{"compound": "La2Au3Ga4Ge", "space_group": "P-4m2", "method": "DFT (r2SCAN)", "volume of the unit cell [Å³]": 207.9, "number of atoms in the cell": 10}
{"compound": "Ti₂Rh", "space_group": "I4/mmm", "method": "SevenNet-0 (machine-learned potential)", "conventional cell volume [Å³]": 93.16, "number of atoms in the cell": 6}
{"compound": "CuBeO₂", "space_group": "Pna2₁", "method": "r2SCAN+U", "unit cell volume [Å³]": 140.3, "number of atoms in the cell": 16, "volume per atom [Å³]": 8.770}
{"compound": "GaAl₂Te₃", "space_group": "C2/m", "method": "SevenNet-0+D3(BJ) (machine-learned potential)", "unit cell volume (Z = 4) [Å³]": 717.2, "volume per atom [Å³]": 29.88}
{"compound": "Ga₃AlN₄", "space_group": "R3m", "method": "SevenNet-l3i5 (machine-learned potential)", "unit cell volume (hexagonal axes) [Å³]": 275.0, "number of formula units Z": 3}
{"compound": "LiMg5O3F5", "space_group": "R3m", "method": "DFT (PBEsol)", "unit-cell volume (hexagonal axes) [Å³]": 464.8, "number of atoms in the cell": 42}
{"compound": "Sr2IrGa3", "space_group": "P-6m2", "method": "DFT (r2SCAN)", "cell volume V [Å³]": 148.2, "number of atoms in the cell": 6}
{"compound": "Pb₂PtBr₆", "space_group": "P2₁/c", "method": "r2SCAN+rVV10", "cell volume V (Z = 2) [Å³]": 526.1}
{"compound": "Nd₂RhGe₃", "space_group": "Pmm2", "method": "DFT (r2SCAN)", "conventional cell volume (Z = 1) [Å³]": 131.8}
{"compound": "V₃Mo₃Ni₂", "space_group": "R32", "method": "DFT (PBEsol)", "unit cell volume (hexagonal axes, Z = 3) [Å³]": 316.6, "volume per atom [Å³]": 13.19}
{"compound": "SnGe₇", "space_group": "Pmm2", "method": "GFN1-xTB (tight binding)", "unit cell volume [Å³]": 201.3, "number of formula units Z": 1}
{"compound": "W₄Cr", "space_group": "R3̄m", "method": "DFT (r2SCAN)", "cell volume (hexagonal axes, Z = 3) [Å³]": 227.1}